compound; symmetry; theory; result
K₂NaPu₃O₁₂; No. 166; r²SCAN+U; "quadrupole coupling size (Na) 0.246 MHz; highest NQR line (Na) 0.123 MHz"
BaCaGa; No. 12; DFT-r2SCAN; "quadrupole coupling size (Ca) 1.33 MHz; highest NQR line (Ca) 0.284 MHz; field gradient Vzz (Ga) 2.14 ×10²¹ V/m²; field gradient's asymmetry (Ga) 0.39; quadrupole coupling size (Ga) 8.83 MHz; highest NQR line (Ga) 4.52 MHz"
MgHfTi; No. 129; DFT-r2SCAN; "quadrupole coupling size (Hf) 121 MHz; highest NQR line (Hf) 25.9 MHz; field gradient Vzz (Ti) -0.79 ×10²¹ V/m²; field gradient's asymmetry (Ti) 0.00; quadrupole coupling size (Ti) 4.69 MHz; highest NQR line (Ti) 1.00 MHz"
Sc₂CoZn; No. 123; DFT-r2SCAN; "quadrupole coupling size (Co) 6.39 MHz; highest NQR line (Co) 1.37 MHz; field gradient Vzz (Zn) -2.10 ×10²¹ V/m²; field gradient's asymmetry (Zn) 0.00; quadrupole coupling size (Zn) 6.19 MHz; highest NQR line (Zn) 1.86 MHz"
Cr₂NiRh₂; No. 12; DFT-r2SCAN; "quadrupole coupling size (Ni) 7.01 MHz; highest NQR line (Ni) 3.60 MHz; field gradient Vzz (Rh) 0.72 ×10²¹ V/m²; field gradient's asymmetry (Rh) 0.42"
C2H5LiS; P21/c; r²SCAN+rVV10; "quadrupole coupling size (S) 38.1 MHz; highest NQR line (S) 21.2 MHz"
K₂IF₇; No. 15; DFT-r2SCAN; "quadrupole coupling size (I) 104 MHz; highest NQR line (I) 28.7 MHz"
Ba4TaP4; P42/nmc; r²SCAN+rVV10; "quadrupole coupling size (Ta) 247 MHz; highest NQR line (Ta) 52.9 MHz; field gradient Vzz (P) -2.57 ×10²¹ V/m²; field gradient's asymmetry (P) 0.58"
BaCa₂Ga₄; No. 71; DFT-r2SCAN; "quadrupole coupling size (Ca) 0.775 MHz; highest NQR line (Ca) 0.149 MHz"
VCr₄Ga; No. 12; DFT-r2SCAN; "quadrupole coupling size (Ga) 14.5 MHz; highest NQR line (Ga) 7.62 MHz"
MgCrP2O7; P-1; r²SCAN+U; "quadrupole coupling size (Cr) 8.17 MHz; highest NQR line (Cr) 4.36 MHz"
Bi₂O₂S; No. 164; DFT-r2SCAN; "quadrupole coupling size (O) 0.549 MHz; highest NQR line (O) 0.165 MHz; field gradient Vzz (S) 2.89 ×10²¹ V/m²; field gradient's asymmetry (S) 0.00; quadrupole coupling size (S) 4.85 MHz; highest NQR line (S) 2.42 MHz"
olivine-type NaTmGeO₄; -; DFT-r2SCAN; "quadrupole coupling size (Ge) 29.3 MHz; highest NQR line (Ge) 4.53 MHz"
CaCuZn₄; No. 51; DFT-r2SCAN; "quadrupole coupling size (Cu) 9.71 MHz; highest NQR line (Cu) 5.61 MHz"
ZrTiCoPd; No. 99; DFT-r2SCAN; "quadrupole coupling size (Ti) 9.91 MHz; highest NQR line (Ti) 2.12 MHz; field gradient Vzz (Co) -2.85 ×10²¹ V/m²; field gradient's asymmetry (Co) 0.00; quadrupole coupling size (Co) 28.9 MHz; highest NQR line (Co) 6.20 MHz"
MgMn₅Ti(PO₄)₆; No. 1; r²SCAN+U; "quadrupole coupling size (Ti) 6.25 MHz; highest NQR line (Ti) 1.26 MHz"
MnPd4Al; C2/m; DFT-r2SCAN; "quadrupole coupling size (Al) 1.62 MHz; highest NQR line (Al) 0.433 MHz"
Sr2RhPdH6; I4/mmm; DFT-r2SCAN; "quadrupole coupling size (Pd) 41.4 MHz; highest NQR line (Pd) 12.4 MHz"
Rb₂Na(CO₃)₂; No. 166; DFT-r2SCAN; "quadrupole coupling size (Na) 1.52 MHz; highest NQR line (Na) 0.758 MHz; field gradient Vzz (C) 2.98 ×10²¹ V/m²; field gradient's asymmetry (C) 0.00; field gradient Vzz (O) 9.72 ×10²¹ V/m²; field gradient's asymmetry (O) 0.32"
MgCoF6; P-31c; r²SCAN+U; "quadrupole coupling size (Co) 143 MHz; highest NQR line (Co) 30.6 MHz; field gradient Vzz (F) 19.3 ×10²¹ V/m²; field gradient's asymmetry (F) 0.06"
MgNiCu₂; No. 123; DFT-r2SCAN; "quadrupole coupling size (Ni) 8.71 MHz; highest NQR line (Ni) 4.35 MHz; field gradient Vzz (Cu) 3.07 ×10²¹ V/m²; field gradient's asymmetry (Cu) 0.87; quadrupole coupling size (Cu) 16.3 MHz; highest NQR line (Cu) 9.12 MHz"
GaNb₂Te₄; No. 12; r²SCAN+rVV10; "quadrupole coupling size (Nb) 27.8 MHz; highest NQR line (Nb) 4.47 MHz"
BaEuMgAs₂; No. 36; r²SCAN+rVV10; "quadrupole coupling size (Eu) 202 MHz; highest NQR line (Eu) 60.2 MHz; field gradient Vzz (Mg) -0.88 ×10²¹ V/m²; field gradient's asymmetry (Mg) 0.93; quadrupole coupling size (Mg) 4.22 MHz; highest NQR line (Mg) 1.13 MHz"
EuCu4Al8; I4/mmm; DFT-r2SCAN; "quadrupole coupling size (Cu) 12.3 MHz; highest NQR line (Cu) 6.69 MHz"